## Na7As3H2 (I4/mmm)
PBEsol results
unit cell volume (Z = 2): 525.6 Å³